{"formula": "ordered Ba0.5Sr0.5F2", "sg": "P4/mmm", "xc": "GGA-PBE", "volume [Å³/atom]": 18.7}